DFT results

Re1 Se8 W3 in Pmm2 | PBE+D3(BJ) | unit cell volume 237.1 Å³ | number of formula units Z 1
LiAlAs2O7 in C2 | PET-OMat-S (machine-learned potential) | unit cell volume 247.6 Å³ | number of formula units Z 2
chalcopyrite CuBSe₂ | GGA-PBE | unit cell volume 276.3 Å³ | number of atoms in the cell 16 | volume per atom 17.27 Å³
Pb1 Se2 Sn3 Te2 in Cmmm | SG4 | unit cell volume 465.3 Å³ | number of atoms in the cell 16